## SeO2 (P212121), absolute temperature 300 K
r²SCAN+rVV10 results
phonon thermal conductivity in the a direction inside one 100 nm grain: 2.5 W m⁻¹ K⁻¹
intragrain lattice thermal conductivity along b for a grain size of 100 nm: 1.1 W m⁻¹ K⁻¹
intragranular κ_lat along the c axis (grain size 100 nm): 1.6 W m⁻¹ K⁻¹

## beta-AlF3, absolute temperature 300 K
r2SCAN results
phonon thermal conductivity in the a direction inside one 100 nm grain: 8.1 W m⁻¹ K⁻¹
intragrain lattice thermal conductivity along b for a grain size of 100 nm: 7.1 W m⁻¹ K⁻¹
intragranular κ_lat along the c axis (grain size 100 nm): 11 W m⁻¹ K⁻¹